Simulation summary

Task: estimate the r2SCAN+U result for Ge$_{4}$Mn$_{2}$O$_{12}$Zr (P4/nbm, No. 125).
Answer: root-mean-square displacement of oxygen along the c axis at 298 K 0.081 Å and u$_{rms}$ of O perpendicular to c at 298 K 0.081 Å

Q: What does r2SCAN meta-GGA give for the (001) facet of lithium gallium arsenide LiGaAs$_{4}$ (P4$_{1}$, No. 76) (remark: may be polar)?
A: The specific surface energy is 0.6 J/m².